{"formula": "BaCo2Ge2", "sg": "#139", "xc": "r2SCAN", "ρ_calc [g/cm3]": 6.59, "E_coh per atom [eV/atom]": 4.18, "density of states at the Fermi level [per eV per atom]": 0.29}
{"formula": "MoN2Na", "sg": "#160", "xc": "r2SCAN", "ρ_calc [g/cm3]": 5.52, "energy relative to competing phases [meV/atom]": 79, "E_coh per atom [eV/atom]": 4.53, "density of states at the Fermi level [per eV per atom]": 0.50}
{"formula": "α-Ga", "case": "+0.5% uniaxial strain along [100]", "xc": "revPBE+D3(BJ)", "density of states N(E) averaged over approximately EF ± 0.2 eV [states/eV per atom]": 0.212, "average electron speed at the Fermi level [10⁵ m/s]": 7.990, "energy difference ΔE with respect to the unstrained lattice [meV/atom]": 0.042, "tension-positive uniaxial stress [GPa]": 0.187}
{"formula": "SnSi3", "sg": "P-4m2", "case": "-1.6% uniaxial strain along [100]", "xc": "TPSS", "mean atomic volume [Å³ per atom]": 23.5}
{"formula": "AlN4ScY2", "sg": "#166", "case": "neutral yttrium on the scandium site, 32-atom cell, from the pure elements", "xc": "LDA", "E_f [eV]": 0.81}
{"formula": "PdScSi2Zn", "sg": "#119", "xc": "r2SCAN", "net spin moment [Bohr magnetons per atom]": 0.00}
{"formula": "B2 RuSc", "sg": "#221", "xc": "PBE", "K0 [GPa]": 143}
{"formula": "cristobalite-like GeSe2", "sg": "#122", "experiment": "GeSe2 (amorphous): density 4.16 g/cm³ (293 K); GeSe2 (phase not stated): cohesive energy 3.14 eV per atom (heats of formation)", "xc": "r²SCAN+rVV10", "ρ_calc [g/cm3]": 4.73, "energy relative to competing phases [meV/atom]": -38, "E_coh per atom [eV/atom]": 3.46}
{"formula": "AlAs2Ga4InP4", "sg": "#8", "case": "+2% biaxial strain in the (100) plane", "xc": "PBEsol", "conduction-band effective mass [m₀]": 0.08}
{"formula": "Ca2YRuO6", "sg": "P1", "xc": "r2SCAN", "ρ_calc [g/cm3]": 4.80, "energy relative to competing phases [meV/atom]": 13, "E_coh per atom [eV/atom]": 5.89}
{"formula": "Ca3Li2S4", "sg": "#166", "xc": "HSE06", "calculated energy band gap [eV]": 3.77}
{"formula": "CCaFKO3 (11-20)", "sg": "#187", "case": "7.7 Å film", "xc": "PBE", "surface electron affinity χ [eV]": 1.87}
{"formula": "MgS3Si", "sg": "#148", "xc": "PBEsol", "K0 [GPa]": 85}
{"formula": "Nb2S3Se5W2", "sg": "#156", "xc": "WC", "density of states N(E) averaged over approximately EF ± 0.4 eV [states/eV per atom]": 0.370}
{"formula": "I4Sn2Te3", "sg": "#164", "xc": "rev-vdW-DF2", "ΔEf [eV/atom]": -0.31}
{"formula": "LiNdSe2", "sg": "#141", "xc": "r²SCAN+rVV10", "remark": "4f levels left out", "calculated energy band gap [eV]": 1.84}
{"formula": "OSe3W", "sg": "#13", "xc": "r²SCAN+rVV10", "mean atomic volume [Å³ per atom]": 22.6}
{"formula": "AlB2-type B2Y", "case": "at 12 GPa", "xc": "r2SCAN", "density of states N(E) averaged over approximately EF ± 0.2 eV [states/eV per atom]": 0.281, "average electron speed at the Fermi level [10⁵ m/s]": 6.541, "ħω_p (directional average) [eV]": 5.377, "ab-plane unscreened plasma frequency [eV]": 5.620, "bare c-axis plasma frequency ωp,c [eV]": 4.854, "ρ0λ averaged over transport directions [10⁻¹⁶ Ω m²]": 11.59}
{"formula": "C4O4RbTl", "sg": "#12", "xc": "r2SCAN", "net spin moment [Bohr magnetons per atom]": 0.00}
{"formula": "CuBe2AlTe4", "sg": "I-42m", "xc": "HSE06+D3", "mean atomic volume [Å³ per atom]": 23.7}
{"formula": "Cs2Mg(CO3)2", "sg": "R-3m", "xc": "r2SCAN", "ρ_calc [g/cm3]": 3.90, "energy relative to competing phases [meV/atom]": 47, "E_coh per atom [eV/atom]": 5.20}
{"formula": "Al2GaSb3", "sg": "#156", "xc": "PET-OMAD-S (machine-learned potential)", "mean atomic volume [Å³ per atom]": 28.9}
{"formula": "MoNiP2", "sg": "#194", "xc": "PBEsol", "smallest principal plasma frequency [eV]": 3.54, "largest principal plasma frequency [eV]": 3.68, "√⟨v_F²⟩ [10⁵ m/s]": 4.86, "resistivity–MFP product [10⁻¹⁶ Ω m²]": 19.1, "ρλ along the best axis [10⁻¹⁶ Ω m²]": 18.8, "ρ × λ (worst-case axis) [10⁻¹⁶ Ω m²]": 19.2}
{"formula": "CsMnF4", "sg": "Pbam", "xc": "r²SCAN+U+rVV10", "ρ_calc [g/cm3]": 4.50, "energy relative to competing phases [meV/atom]": -20}
{"formula": "AgPb (110)", "sg": "#221", "case": "12.9 Å film", "xc": "PET-OMat-S (machine-learned potential)", "surface energy σ [J/m2]": 0.30}
{"formula": "Cl8SiTa", "sg": "#12", "xc": "r²SCAN+rVV10", "mean atomic volume [Å³ per atom]": 27.0}
{"formula": "GdO2Rb", "sg": "#227", "xc": "PBE", "ρ_calc [g/cm3]": 6.44, "energy relative to competing phases [meV/atom]": 75, "E_coh per atom [eV/atom]": 5.22}
{"formula": "Cu(IO3)2", "sg": "P21/m", "xc": "r²SCAN+rVV10", "calculated energy band gap [eV]": 1.08}
{"formula": "CN2NbTa2", "sg": "#187", "xc": "r2SCAN", "resistivity ρ at 300 K [μΩ·cm]": 23.7}
{"formula": "zinc-blende GaN", "case": "neutral gallium vacancy, 32-atom cell", "experiment": "undoped GaN (zinc-blende, F-43m): band gap 3.27 eV (approximate value)", "xc": "HSE06@PBE", "calculated widest band gap in the vicinity of the Fermi level [eV]": 1.646, "calculated energy of the lowest unoccupied state relative to the highest occupied state [eV]": 0.954, "total spin moment ms of the cell [μB]": 3, "largest atomic spin magnetic moment [μB]": 0.224}
{"formula": "KCa3NbN4", "sg": "I41/a", "xc": "r²SCANh", "ΔEf [eV/atom]": -1.14}
{"formula": "LiSe2Tl", "sg": "#122", "xc": "PET-OMAD-S (machine-learned potential)", "arithmetic mean of the Voigt and Reuss shear moduli [GPa]": 12.00, "VRH Young's modulus [GPa]": 31.76, "elastic stiffness constant C11 [GPa]": 37.17, "elastic stiffness constant C12 [GPa]": 23.87, "elastic stiffness constant C13 [GPa]": 26.10, "elastic stiffness constant C33 [GPa]": 45.85}